Computed values

AlZr3GeSiTe3 [#31] by r2SCAN+rVV10 → net moment per formula unit 0.00 μB
MnPt8 [#139] by r2SCAN → net moment per formula unit 5.56 μB
Ba2NbVO6 [#139] by r2SCAN (remark: the magnetic order is undecided) → net moment per formula unit 0.00 μB
KIrTe2 [#166] by r2SCAN+rVV10 → net moment per formula unit 0.00 μB
L12 Ni3Al by PBEsol → net moment per formula unit 0.70 μB
Sn2AsSe [#166] by PBEsol → net moment per formula unit 0.00 μB
RbLi2AsS4 [#121] by r2SCAN+rVV10 → net moment per formula unit 0.00 μB
ZrTiC [#160] by r2SCAN → net moment per formula unit 0.00 μB
CoPt5Cu4 [#123] by r2SCAN → net moment per formula unit 2.74 μB
KPt2S3 [#166] by optB86b-vdW → net moment per formula unit 0.00 μB
Sn2Se3 [#166] by vdW-DF-cx → net moment per formula unit 0.00 μB
Cu3As2 [#72] by r2SCAN+rVV10 → net moment per formula unit 0.00 μB
BaZnSi [P63/mmc] by r2SCAN → net moment per formula unit 0.00 μB
Ca2GaSnN3 [#11] by r2SCAN → net moment per formula unit 0.00 μB
Cu15Al4Sn [#123] by r2SCAN → net moment per formula unit 0.00 μB
Ca2FeReO6 [P21/c] by r2SCAN → net moment per formula unit 3.0 μB
Ba3EuTe4 [Pm-3m] by PBE → net moment per formula unit 0.00 μB
Ni2MnGa [#225] by PBE+D3 → net moment per formula unit 4.05 μB
Zn4(P2S6)3 [#12] by r2SCAN+rVV10 → net moment per formula unit 0.00 μB
Mg2BN2Br [C2/c] by r2SCAN → net moment per formula unit 0.00 μB
Ti3CSe [Cmcm] by r2SCAN → net moment per formula unit 0.00 μB
AlTeI [#186] by r2SCAN+rVV10 → net moment per formula unit 0.00 μB
Cu2CrAlO4 [#12] by AM05 → net moment per formula unit 0.00 μB
CaSc2Se4 [#10] by r2SCAN+rVV10 → net moment per formula unit 0.00 μB
NaNiCo3O8 [#12] by r2SCAN+U → net moment per formula unit 0.00 μB
NaH2P3O6F6 [#15] by PBE0 → net moment per formula unit 0.00 μB
Nb11WSi11B [#38] by r2SCAN → net moment per formula unit 0.00 μB
Ca3LaMnBi5 [#166] by r2SCAN → net moment per formula unit 0.00 μB
Ca2VO4 [Pbam] by r2SCAN → net moment per formula unit 1.00 μB
CuBe2CrO4 [R-3m] by r2SCAN+U → net moment per formula unit 0.00 μB
Cs4Nb3Si4O17 [#12] by r2SCAN → net moment per formula unit 1.00 μB
BaPb4Se5 [I4/m] by r2SCAN+rVV10 → net moment per formula unit 0.00 μB